DFT results

Crystal & Space group & System & Functional & Remark & Result \\
\hline
RuOF$_{2}$ & Immm & - & hybrid DFT (HSE06) & - & calculated direct band gap 2.24 eV \\
Sc$_{8}$CoGa$_{2}$ & C2/m & - & DFT (r2SCAN) & - & N(E$_{F}$) 0.80 per eV per atom \\
Ag$_{2}$SnTe$_{3}$ & Cmc2$_{1}$ & at 300 K & r2SCAN+rVV10 & - & median MFP of heat-carrying phonons 18 nm; κ-weighted median phonon speed 1.3 km s⁻¹; median phonon lifetime (heat-carrying modes) 11 ps \\
Ba2Pb2Hf3ZrO12 & P-4m2 & - & MS1 & doubtful & harmonic mean of the directional hole effective masses 1.601 m₀ \\